Simulation summary

Q: What does r²SCAN+SOC give for C<sub>2</sub>InSnV<sub>4</sub> (P-6m2)?
A: The volume of the conventional unit cell (Z = 1) is 106.3 Å³.

Q: What does GGA-PBEsol give for Al<sub>2</sub>Mn<sub>4</sub>TaTi (P4/mmm)?
A: The conventional cell volume (Z = 1) is 102.7 Å³.

Task: estimate the vdW-DF2 result for S<sub>6</sub>Sn<sub>2</sub>Ti (P-31m).
Answer: cell volume V (9 atoms) 219.7 Å³ and volume per atom 24.42 Å³

Task: estimate the r²SCAN+D3(BJ) result for Ga<sub>2</sub>S<sub>5</sub> (C2/m).
Answer: unit cell volume 296.3 Å³ and number of formula units Z 2

Task: estimate the RPBE result for hexagonal Laves phase LaOs<sub>2</sub>.
Answer: conventional cell volume 236.4 Å³, number of formula units Z 4 and volume per atom 19.70 Å³

Q: What does r²SCAN+rVV10 give for CaHf<sub>8</sub>S<sub>24</sub>Sn<sub>7</sub> (Pm)?
A: The volume of the conventional unit cell (Z = 1) is 930.8 Å³.

Task: estimate the GGA-PBEsol result for Ba<sub>2</sub>PdSe (R-3m).
Answer: cell volume (hexagonal axes) 409.6 Å³, number of formula units Z 3 and volume per atom 34.13 Å³

Q: What does HSE06 hybrid DFT give for ferruccite (BF<sub>4</sub>Na) (Cmcm)?
A: The unit cell volume is 295.4 Å³, the number of formula units Z is 4 and the volume per atom is 12.31 Å³.